At the rev-vdW-DF2 level, PbHgS2 in Amm2 shows a formation energy of -0.29 eV/atom.